Simulation summary

We ran r2SCAN on ClCu2F [P4/mmm] and found that its cell volume is 55.40 Å³ and its number of formula units Z is 1.
We ran r2SCAN+rVV10 on B2H8Hg3Te2 [C2] and found that its cell volume (120 atoms) is 1879 Å³ and its volume per atom is 15.66 Å³.